| crystal | space group | functional | unit cell volume [Å³] | number of atoms in the cell |
|---|---|---|---|---|
| MnSb3 | Im-3 | r2SCAN+rVV10 | 870.1 | 32 |